Simulation summary

r2SCAN gives Hf2Pt3Zn (P4mm) an energy above hull of 21 meV/atom, a cohesive energy of 6.25 eV/atom, a states at Fermi level of 0.30 per eV per atom, an unenhanced Sommerfeld coefficient of 4.20 mJ/(mol K²), a density of 16.36 g/cm³ and a formation energy with spin-orbit coupling of -1.026 eV/atom.

r2SCAN gives tetragonal Au₃Sc₂La (P4/mmm, #123) an energy above hull of 29 meV/atom, a cohesive energy of 4.55 eV/atom, a states at Fermi level of 0.66 per eV per atom, an unenhanced Sommerfeld coefficient of 9.36 mJ/(mol K²), a density of 10.57 g/cm³ and a formation energy with spin-orbit coupling of -0.877 eV/atom.

r2SCAN gives tetragonal Fe₂CaP₂ (I4/mmm, #139) an energy above hull of 0.0 meV/atom, a cohesive energy of 4.39 eV/atom, a states at Fermi level of 0.11 per eV per atom, an unenhanced Sommerfeld coefficient of 1.35 mJ/(mol K²) and a density of 4.42 g/cm³.

r2SCAN predicts that monoclinic PuTh₃Ce₂P₆ (C2/m, #12) has an energy above hull of 13 meV/atom, a cohesive energy of 5.84 eV/atom, a states at Fermi level of 0.75 per eV per atom, an unenhanced Sommerfeld coefficient of 21.2 mJ/(mol K²), a density of 7.66 g/cm³ and a formation energy with spin-orbit coupling of -1.727 eV/atom.

r2SCAN gives orthorhombic Zn₁₀Ni₂Y (Cmcm, #63) an energy above hull of 21 meV/atom, a cohesive energy of 2.44 eV/atom, a states at Fermi level of 0.39 per eV per atom, an unenhanced Sommerfeld coefficient of 11.8 mJ/(mol K²) and a density of 7.64 g/cm³.

r2SCAN gives monoclinic Al₉Mn₂ (P2₁/c, #14) an energy above hull of 97 meV/atom, a cohesive energy of 3.60 eV/atom, a states at Fermi level of 0.44 per eV per atom, an unenhanced Sommerfeld coefficient of 11.4 mJ/(mol K²) and a density of 3.46 g/cm³.

r2SCAN predicts that YPt2GeSi (P4/nmm) has an energy above hull of 0.0 meV/atom, a cohesive energy of 5.87 eV/atom, a states at Fermi level of 0.49 per eV per atom, an unenhanced Sommerfeld coefficient of 5.75 mJ/(mol K²), a density of 10.82 g/cm³ and a formation energy with spin-orbit coupling of -1.047 eV/atom.

r2SCAN gives rhombohedral Ni₂Co₇La₃ (R3̄m, #166) an energy above hull of 90 meV/atom, a cohesive energy of 4.53 eV/atom, a states at Fermi level of 0.32 per eV per atom, an unenhanced Sommerfeld coefficient of 9.0 mJ/(mol K²) and a density of 8.42 g/cm³.

r2SCAN gives cubic FeCrAs (F4̄3m, #216) an energy above hull of 225 meV/atom, a cohesive energy of 3.72 eV/atom, a states at Fermi level of 0.44 per eV per atom, an unenhanced Sommerfeld coefficient of 3.12 mJ/(mol K²) and a density of 6.67 g/cm³.

r2SCAN gives monoclinic InCu (C2/m, #12) an energy above hull of 27 meV/atom, a cohesive energy of 3.18 eV/atom, a states at Fermi level of 0.24 per eV per atom, an unenhanced Sommerfeld coefficient of 1.12 mJ/(mol K²) and a density of 8.58 g/cm³.

r2SCAN gives orthorhombic YLa₁₄Ba (Amm2, #38) an energy above hull of 38 meV/atom, a cohesive energy of 3.79 eV/atom, a states at Fermi level of 1.01 per eV per atom, an unenhanced Sommerfeld coefficient of 38.1 mJ/(mol K²) and a density of 5.77 g/cm³.

r2SCAN gives ZrZn12 (I4/mmm) an energy above hull of 0.0 meV/atom, a cohesive energy of 1.95 eV/atom, a states at Fermi level of 0.27 per eV per atom, an unenhanced Sommerfeld coefficient of 8.2 mJ/(mol K²) and a density of 7.68 g/cm³.

r2SCAN+rVV10 gives orthorhombic HfSrTe₃ (Pnma, #62) an energy above hull of 55 meV/atom, a cohesive energy of 4.58 eV/atom, a states at Fermi level of 0.03 per eV per atom, an unenhanced Sommerfeld coefficient of 0.30 mJ/(mol K²), a density of 6.81 g/cm³ and a formation energy with spin-orbit coupling of -1.342 eV/atom.

r2SCAN predicts that orthorhombic Zn₂Cu₂Ca₃Si₄ (Immm, #71) has an energy above hull of 42 meV/atom, a cohesive energy of 3.68 eV/atom, a states at Fermi level of 0.36 per eV per atom, an unenhanced Sommerfeld coefficient of 9.3 mJ/(mol K²) and a density of 3.95 g/cm³.

r2SCAN predicts that tetragonal In₂Pd₂La (I4/mmm, #139) has an energy above hull of 76 meV/atom, a cohesive energy of 4.11 eV/atom, a states at Fermi level of 0.67 per eV per atom, an unenhanced Sommerfeld coefficient of 7.90 mJ/(mol K²) and a density of 8.48 g/cm³.

r2SCAN+rVV10 predicts that monoclinic La₈As₃P₄ (C2/m, #12) has an energy above hull of 20 meV/atom, a cohesive energy of 5.51 eV/atom, a states at Fermi level of 0.39 per eV per atom, an unenhanced Sommerfeld coefficient of 14.0 mJ/(mol K²) and a density of 5.42 g/cm³.